DFT results

Within DFT-r2SCAN, MnNi6Ir2 (No. 2) is found to have a μ_0M of 0.94 T and a spin polarization ratio at the Fermi level of -42 %.
Cd2MnNpO6 (R-3) was studied in r²SCAN+U, where its μ_0M equals 0.53 T.
Y5Ni2Ga (I4/mcm) was studied in DFT-r2SCAN, where its μ_0M equals 0.023 T and its spin polarization ratio at the Fermi level equals 6 %.
CsHg2MnI8 (No. 2) was studied in r²SCAN+U+rVV10, where its μ_0M equals 0.096 T and its spin polarization ratio at the Fermi level equals 82 %.
Within r²SCAN+U, TlSrNpBr6 (No. 163) is found to have a μ_0M of 0.13 T.
Ta4NbCr (No. 123) was studied in DFT-r2SCAN, where its μ_0M equals 0.081 T and its spin polarization ratio at the Fermi level equals -18 %.
tetragonal Mn2NiGa (I-4m2) was studied in DFT-r2SCAN, where its μ_0M equals 0.14 T and its spin polarization ratio at the Fermi level equals -8 %.
Within DFT-r2SCAN, V14MoIr (No. 123) is found to have a μ_0M of 0.094 T and a spin polarization ratio at the Fermi level of -17 %.
V4MnNi15 (P4/mmm) was studied in DFT-r2SCAN, where its μ_0M equals 0.40 T and its spin polarization ratio at the Fermi level equals 85 %.
Y5ZnBi2 (No. 62) was studied in r²SCAN+rVV10, where its μ_0M equals 0.052 T and its spin polarization ratio at the Fermi level equals -33 %.
Within DFT-r2SCAN, Zr3Pd2Zn7 (No. 166) is found to have a μ_0M of 0.16 T and a spin polarization ratio at the Fermi level of 7 %.
Within DFT-r2SCAN, Rb2MnSc2S6 (No. 12) is found to have a μ_0M of 0.13 T.
Within r²SCAN+U, CuNi3O6 (No. 65) is found to have a μ_0M of 0.13 T and a spin polarization ratio at the Fermi level of -65 %.
LiCuP3O9 (P-1) was studied in DFT-r2SCAN, where its μ_0M equals 0.069 T.
Within DFT-r2SCAN, Y2Mn2GeSiC (Cm) is found to have a μ_0M of 0.009 T and a spin polarization ratio at the Fermi level of 9 %.
Within r²SCAN+U+rVV10, Zn2MnBr8 (No. 12) is found to have a μ_0M of 0.11 T.